Calculated properties

1. V<sub>3</sub>Sn [Cmcm]: DFT (r2SCAN) volume of the unit cell (16 atoms) 247.7 Å³, volume per atom 15.48 Å³
2. TlHg<sub>2</sub>TcF<sub>6</sub> [P2<sub>1</sub>/m]: r²SCAN+rVV10 volume of the unit cell 392.4 Å³, number of atoms in the cell 20
3. rutile chromium(IV) oxide [P4<sub>2</sub>/mnm]: rVV10 volume of the unit cell (6 atoms) 58.44 Å³
4. K<sub>3</sub>FeCo<sub>2</sub>F<sub>9</sub> [P6<sub>3</sub>/mmc]: PBE+U volume of the unit cell (Z = 2) 447.0 Å³, volume per atom 14.90 Å³
5. RuCoAl<sub>2</sub> [P2<sub>1</sub>]: MACE-MPA-0 (machine-learned potential) volume of the unit cell 105.3 Å³, number of formula units Z 2
6. rutile tin(IV) oxide: DFT (PBE) volume of the unit cell 75.70 Å³, number of formula units Z 2, volume per atom 12.62 Å³
7. V4Mo2O13 [C2/m]: r²SCAN+U volume of the unit cell 465.1 Å³, number of atoms in the cell 38, volume per atom 12.24 Å³
8. GaAlTe2 [I-42d]: r²SCANh volume of the unit cell 518.1 Å³, number of formula units Z 4
9. sodium hexachlorozirconate(IV) [R-3]: PET-OMAD-S+D3(BJ) (machine-learned potential) volume of the unit cell (hexagonal axes) 648.0 Å³, number of formula units Z 3
10. Y<sub>6</sub>InAlN<sub>8</sub> [C2/m]: DFT (LDA) volume of the unit cell 417.7 Å³, number of formula units Z 2
11. Ca<sub>2</sub>AuO<sub>2</sub>Br [R-3m]: DFT (LDA) volume of the unit cell (hexagonal axes) 336.2 Å³, number of formula units Z 3
12. Li<sub>2</sub>ZnAl<sub>2</sub>(CN<sub>2</sub>)<sub>5</sub> [C222<sub>1</sub>]: B3LYP volume of the unit cell 824.0 Å³, number of atoms in the cell 80